r2SCAN+rVV10 gives C13H10N2O8 (P-1) a hole effective mass mh* at 12° from the b* axis of 12 m_0 and a hole mass 10° off [101] of 27 m_0. DFT-r2SCAN predicts that Rb3P6N11 (P4132) has a mean phonon frequency ⟨ω⟩ for Rb atoms of 80 cm⁻¹, a mean phonon frequency ⟨ω⟩ for P atoms of 583 cm⁻¹ and a mean phonon frequency ⟨ω⟩ for N atoms of 656 cm⁻¹.